Computed values

glassy Ti₀.₇₁Bi₀.₂₉Ox by r2SCAN+rVV10 (remark: a learned potential made the glass) => Cahill-Pohl lower limit to the thermal conductivity at 300 K 0.90 W m-1 K-1, Cahill minimum lattice thermal conductivity κ_min at high temperature 1.0 W m-1 K-1, longitudinal wave velocity 4.77 km s⁻¹, vT 2.52 km s⁻¹
amorphous Zn42Sn27W18Si13 oxide by r2SCAN+rVV10 (remark: a learned potential made the glass) => Cahill-Pohl lower limit to the thermal conductivity at 300 K 0.83 W m-1 K-1, Cahill minimum lattice thermal conductivity κ_min at high temperature 0.91 W m-1 K-1, longitudinal wave velocity 4.44 km s⁻¹, vT 2.31 km s⁻¹
glassy Ge–Te–Se (34 at.% Ge, 23 at.% Te and 43 at.% Se) by r2SCAN+rVV10 (remark: a learned potential made the glass; its conductivities tend to be high) => Cahill-Pohl lower limit to the thermal conductivity at 300 K 0.27 W m-1 K-1, Cahill minimum lattice thermal conductivity κ_min at high temperature 0.27 W m-1 K-1, longitudinal wave velocity 2.30 km s⁻¹, vT 1.26 km s⁻¹
glassy BH (atomic ratio B:H = 78:22, mass density 1.967 g cm⁻³) by r2SCAN+rVV10 (remark: a learned potential made the glass; the alloy has partly unmixed) => Cahill-Pohl lower limit to the thermal conductivity at 300 K 1.9 W m-1 K-1, Cahill minimum lattice thermal conductivity κ_min at high temperature 3.7 W m-1 K-1, longitudinal wave velocity 11.3 km s⁻¹, vT 7.01 km s⁻¹
amorphous Ti51Al49 oxide by r2SCAN+rVV10 (remark: a learned potential made the glass) => Cahill-Pohl lower limit to the thermal conductivity at 300 K 1.4 W m-1 K-1, Cahill minimum lattice thermal conductivity κ_min at high temperature 1.7 W m-1 K-1, longitudinal wave velocity 7.37 km s⁻¹, vT 3.94 km s⁻¹
glassy Al-Si-La-O-N (cation ratio Al:Si:La = 61:21:18, N/(N+O) = 0.4) by r2SCAN+rVV10 (remark: a learned potential made the glass) => Cahill-Pohl lower limit to the thermal conductivity at 300 K 1.2 W m-1 K-1, Cahill minimum lattice thermal conductivity κ_min at high temperature 1.5 W m-1 K-1, longitudinal wave velocity 6.90 km s⁻¹, vT 3.84 km s⁻¹
glassy TiNbPbOx (Ti:Nb:Pb = 80:12:8) by r2SCAN+rVV10 (remark: a learned potential made the glass) => Cahill-Pohl lower limit to the thermal conductivity at 300 K 1.1 W m-1 K-1, Cahill minimum lattice thermal conductivity κ_min at high temperature 1.2 W m-1 K-1, longitudinal wave velocity 5.58 km s⁻¹, vT 2.98 km s⁻¹
glassy Al-Sc-Si-O-N (cation ratio Al:Sc:Si = 63:23:14, N/(N+O) = 0.5) by r2SCAN+rVV10 (remark: a learned potential made the glass) => Cahill-Pohl lower limit to the thermal conductivity at 300 K 1.4 W m-1 K-1, Cahill minimum lattice thermal conductivity κ_min at high temperature 1.9 W m-1 K-1, longitudinal wave velocity 8.44 km s⁻¹, vT 4.69 km s⁻¹
glassy Hf₀.₆Zr₀.₃₃Sr₀.₀₇Ox by r2SCAN+rVV10 (remark: a learned potential made the glass) => Cahill-Pohl lower limit to the thermal conductivity at 300 K 0.94 W m-1 K-1, Cahill minimum lattice thermal conductivity κ_min at high temperature 1.0 W m-1 K-1, longitudinal wave velocity 4.94 km s⁻¹, vT 2.65 km s⁻¹
glassy Ta₀.₄₄Si₀.₃₇Hf₀.₁₉Ox by r2SCAN+rVV10 (remark: a learned potential made the glass) => Cahill-Pohl lower limit to the thermal conductivity at 300 K 0.81 W m-1 K-1, Cahill minimum lattice thermal conductivity κ_min at high temperature 0.87 W m-1 K-1, longitudinal wave velocity 4.24 km s⁻¹, vT 2.42 km s⁻¹
amorphous Al76B18Si6 oxide by r2SCAN+rVV10 (remark: a learned potential made the glass) => Cahill-Pohl lower limit to the thermal conductivity at 300 K 1.4 W m-1 K-1, Cahill minimum lattice thermal conductivity κ_min at high temperature 1.9 W m-1 K-1, longitudinal wave velocity 7.87 km s⁻¹, vT 4.39 km s⁻¹
amorphous Al54Y32Sr14 oxynitride with 12% N by r2SCAN+rVV10 (remark: a learned potential made the glass) => Cahill-Pohl lower limit to the thermal conductivity at 300 K 1.1 W m-1 K-1, Cahill minimum lattice thermal conductivity κ_min at high temperature 1.2 W m-1 K-1, longitudinal wave velocity 6.13 km s⁻¹, vT 3.24 km s⁻¹